Calculated properties

## cubic CsSnBr3 (Pm-3m)
HSE06+SOC results
undoped Seebeck coefficient (300 K): 216 μV/K
undoped Seebeck coefficient (600 K): 161 μV/K
undoped Seebeck coefficient (900 K): 124 μV/K

## TiSnS3 (Pnma)
HSE06+SOC results
undoped Seebeck coefficient (600 K): 180 μV/K
undoped Seebeck coefficient (900 K): 111 μV/K

## monoclinic ordered Hf0.5Zr0.5S3 (Pm, no. 6)
r2SCAN+SOC results
undoped Seebeck coefficient (900 K): -266 μV/K

## In4SeS3 (Pmn21)
r2SCAN+SOC results
remark: The undoped crystal's own electrons and holes change the coefficient by 10 μV/K or more up to 10¹⁸ per cm³ at 900 K, and the second set's often at heavier doping and lower temperature too. Those values hang on the gap, and on giving electrons and holes the same relaxation time. r2SCAN usually makes a gap too narrow. HSE06 gives these bands a gap of 1.48 eV
undoped Seebeck coefficient (600 K): -529 μV/K
undoped Seebeck coefficient (900 K): -430 μV/K

## orthorhombic ZnCaSrAs2 (Cmc2_1, no. 36)
r2SCAN+SOC results
remark: The undoped crystal's own electrons and holes change the coefficient by 10 μV/K or more up to 10¹⁸ per cm³ at 900 K, and the second set's often at heavier doping and lower temperature too. Those values hang on the gap, and on giving electrons and holes the same relaxation time. r2SCAN usually makes a gap too narrow. HSE06 gives these bands a gap of 1.24 eV
undoped Seebeck coefficient (a, 600 K): -484 μV/K
undoped Seebeck coefficient (a, 900 K): -360 μV/K
undoped Seebeck coefficient (b, 600 K): 204 μV/K
undoped Seebeck coefficient (b, 900 K): 191 μV/K
undoped Seebeck coefficient (c, 600 K): 182 μV/K
undoped Seebeck coefficient (c, 900 K): 89 μV/K

## rhombohedral ordered Ga0.5Al0.5P (R3m, no. 160)
r2SCAN+SOC results
undoped Seebeck coefficient (a, 900 K): -94 μV/K
undoped Seebeck coefficient (c, 900 K): -351 μV/K

## monoclinic SnCdAg2S4 (Pm, no. 6)
r2SCAN+SOC results
remark: The undoped crystal's own electrons and holes change the coefficient by 10 μV/K or more up to 10²⁰ per cm³ at 300 K, up to 10²⁰ at 600 K and up to 10²⁰ at 900 K, and the second set's often at heavier doping and lower temperature too. Those values, of which some even have their sign reversed, hang on the gap, and on giving electrons and holes the same relaxation time. r2SCAN can close a real gap. HSE06 gives these bands a gap of 0.41 eV
undoped Seebeck coefficient (best conducting, 300 K): 5 μV/K
undoped Seebeck coefficient (best conducting, 600 K): -19 μV/K
undoped Seebeck coefficient (best conducting, 900 K): -57 μV/K
undoped Seebeck coefficient (second, 300 K): -62 μV/K
undoped Seebeck coefficient (second, 600 K): -51 μV/K
undoped Seebeck coefficient (second, 900 K): -34 μV/K

## Au2TeS (Cm)
HSE06+SOC results
undoped Seebeck coefficient (300 K): -20 μV/K
undoped Seebeck coefficient (600 K): -27 μV/K
undoped Seebeck coefficient (900 K): -31 μV/K

## CuIrSiS4 (Imma)
r2SCAN+SOC results
remark: The undoped crystal's own electrons and holes change the coefficient by 10 μV/K or more up to 10¹⁸ per cm³ at 900 K, and the second set's often at heavier doping and lower temperature too. Those values hang on the gap, and on giving electrons and holes the same relaxation time. r2SCAN usually makes a gap too narrow. HSE06 gives these bands a gap of 2.05 eV
undoped Seebeck coefficient (a, 900 K): -588 μV/K
undoped Seebeck coefficient (b, 900 K): -215 μV/K
undoped Seebeck coefficient (c, 900 K): -629 μV/K

## Cu3AsSe4 (I-42m)
r2SCAN+SOC results
remark: The undoped crystal's own electrons and holes change the coefficient by 10 μV/K or more up to 10²¹ per cm³ at 300 K, up to 10²¹ at 600 K and up to 10²¹ at 900 K, and the second set's often at heavier doping and lower temperature too. Those values hang on the overlap, and on giving electrons and holes the same relaxation time. r2SCAN can close a real gap. HSE06 gives these bands no gap
undoped Seebeck coefficient (300 K): 22 μV/K
undoped Seebeck coefficient (600 K): 35 μV/K
undoped Seebeck coefficient (900 K): 43 μV/K

## CuBe2GaTe4 (I-42m)
HSE06+SOC results
undoped Seebeck coefficient (a, 900 K): 29 μV/K
undoped Seebeck coefficient (c, 900 K): -108 μV/K

## TiAsTe (Immm)
HSE06+SOC results
undoped Seebeck coefficient (a, 300 K): 12 μV/K
undoped Seebeck coefficient (a, 600 K): 10 μV/K
undoped Seebeck coefficient (a, 900 K): 6 μV/K
undoped Seebeck coefficient (b, 300 K): 2 μV/K
undoped Seebeck coefficient (b, 600 K): -1 μV/K
undoped Seebeck coefficient (b, 900 K): -30 μV/K